Computed values

Within MGGAC, Ba2PtCuSb2 (space group P-6m2) is found to have a N(E) within ~0.4 eV of EF of 0.323 states/eV per atom.

Within r²SCAN+U, Fr2ZrW3O12 (space group C2, No. 5) is found to have a hull distance of 0.0 meV per atom and a volumetric mass density of 7.32 g/cm3.

Within r²SCAN with HSE06 band edges, Hf2Au on N-terminated diamond(110) (remark: this method failed its lab check) is found to have a Schottky barrier to the conduction band of 2.52 eV and a Schottky barrier to the valence band of 2.78 eV.

Within r²SCAN+rVV10, CoTa2Se5 (space group Cmcm, No. 63) is found to have a site-projected magnetic moment of Co of 1.31 μ_B and a site-projected magnetic moment of Ta of -0.14 μ_B.

Within r²SCAN+U shifted to the HSE06 gap, Zn2CrV3O8 (space group R-3, No. 148) is found to have a direct absorption edge (α = 1 μm⁻¹) of 2.93 eV, a computed onset–gap separation (E_onset − E_gap) of 0.20 eV, a direct absorption edge (α = 10 μm⁻¹) of 2.95 eV, a coefficient of direct absorption for 589 nm light of 0.00 per μm and an ideal PCE at 0.5 μm absorber thickness (direct transitions only) of 5.1 %.

Mg2ZrO4 (space group Pbam) was studied in HSE06+BSE, where its binding energy E_bind of the lowest momentum-direct exciton equals 0.745 eV, its lowest bright exciton energy equals 4.841 eV and its refractive index at 589 nm including excitonic effects equals 1.976.

Cs3HICl (space group P21/m, No. 11) was studied in r²SCAN+rVV10, where its hull distance equals 43 meV per atom, its energy of cohesion equals 2.68 eV/atom, its volumetric mass density equals 3.83 g/cm3 and its formation energy E_f calculated with spin–orbit coupling (SOC) equals -1.434 eV/atom.

Within r²SCAN, ZrPd3Au2 (space group Cmmm, No. 65) is found to have an elastic stiffness constant C44 of 78.5 GPa, an elastic stiffness constant C55 of 87.5 GPa and an elastic stiffness constant C66 of 69.0 GPa.